Simulation summary

r²SCAN run on LaZrN2 [R-3m] finished: energy above the ground-state hull = 0.0 meV/atom, cohesive energy of the solid = 6.56 eV/atom, electronic DOS g(EF) = 0.27 per eV per atom, unenhanced Sommerfeld coefficient γ = 2.60 mJ/(mol K²), calculated density = 7.33 g/cm³